First-principles data

compound & space group & theory & result \\
\hline
TiPtS4 & P2/m & PBE+D3(BJ) & conventional cell volume (6 atoms) 109.4 Å³ \\
lithium antimony hexafluoride & Fm$\bar{3}$m & PET-MAD-S 1.6 (machine-learned potential) & volume of the unit cell (Z = 4) 475.3 Å³; volume per atom 14.85 Å³ \\